Compound	Space group	Theory	DOS at E_F [per eV per atom]
HfTi₂NiPd₃As₄	Pm, no. 6	DFT (r2SCAN)	0.13
Ba₂BiSnS₅	Cmc2₁, no. 36	r2SCAN+rVV10	0.17
V₂MoCr	R-3m, no. 166	DFT (r2SCAN)	0.77
Co5InAl4	P4/mmm	DFT (r2SCAN)	0.25
Sr4IrIn	C2/c	DFT (r2SCAN)	0.41
Ti₂Nb₈Mo	C2/m, no. 12	DFT (r2SCAN)	1.23
Sc₆Co₂Sb	Immm, no. 71	DFT (r2SCAN)	0.62
ZrCuIn	F-43m	DFT (r2SCAN)	0.038
V₂Zn	P2₁/m, no. 11	DFT (r2SCAN)	0.73
ordered BaIn₁.₅Ga₀.₅	Cm, no. 8	DFT (r2SCAN)	0.18
Mg12RuIn6	R-3	DFT (r2SCAN)	0.38
Sr₆AlIr₂O₁₂	C2/m, no. 12	DFT (r2SCAN)	0.056
Sr2Zn4Sn3Ge	P-4m2	DFT (r2SCAN)	0.26
La₂MgIn₉	P4/mmm, no. 123	DFT (r2SCAN)	0.48
Hf4CN	I41md	DFT (r2SCAN)	0.42
Ni₃FeTe₄	P-43m, no. 215	DFT (r2SCAN)	0.63
Ag₃Ga₄	P-1, no. 2	DFT (r2SCAN)	0.28
Ti₄ZnSn	Pmmn, no. 59	DFT (r2SCAN)	0.39
Th₂CuAuAl₆	P4mm, no. 99	DFT (r2SCAN)	0.40
ZrTaNb	Imma, no. 74	DFT (r2SCAN)	1.76
Y12Fe6Bi	Im-3	DFT (r2SCAN)	0.95
La₂Ni₄Ga₃Al	P-4m2, no. 115	DFT (r2SCAN)	0.73
Mg₅ZrAg₄	P4/mmm, no. 123	DFT (r2SCAN)	0.37
Pd4AgSn	C2/m	DFT (r2SCAN)	0.38
TiNb₂S₄	C2/m, no. 12	DFT (r2SCAN)	0.32
Sc2AgSn3	C2/c	DFT (r2SCAN)	0.53
La3MgAl2	P-3m1	DFT (r2SCAN)	0.59
MgCoNi₁₄	Amm2, no. 38	DFT (r2SCAN)	1.10
Pt8Zn	I4/mmm	DFT (r2SCAN)	0.86
SrGaBi	Pnma, no. 62	r2SCAN+rVV10	0.079
ZrMn₆Sn₆	P6/mmm, no. 191	DFT (r2SCAN)	0.75
AuSbSe	Pm, no. 6	DFT (r2SCAN)	0.31